Simulation summary

[r²SCAN] Mg4NiO5 (C2/m): volume of the unit cell = 184.6 Å³, number of atoms in the cell = 20, volume per atom = 9.230 Å³
[PBEsol] CsClF2 (C2/m): volume of the unit cell = 225.3 Å³, number of formula units Z = 2, volume per atom = 28.16 Å³
[PBEsol] RuCd₆ (Fm3̄m): unit-cell volume (Z = 4) = 561.5 Å³
[r²SCAN] Sr₂MgAlN₃ (P1̄): conventional cell volume = 217.1 Å³, number of atoms in the cell = 14
[r²SCAN] PbSnS₂ (R3̄m): cell volume V (hexagonal axes, Z = 3) = 305.2 Å³, volume per atom = 25.43 Å³
[GFN1-xTB (tight binding)] SnSi₅C₃Ge₃ (P3m1): conventional cell volume = 206.2 Å³, number of formula units Z = 1
[r²SCAN] BeZn₄Te₅ (I4̄): conventional cell volume (20 atoms) = 545.2 Å³
[r²SCAN] VRh3 (Pm-3m): volume of the conventional unit cell (Z = 1) = 53.97 Å³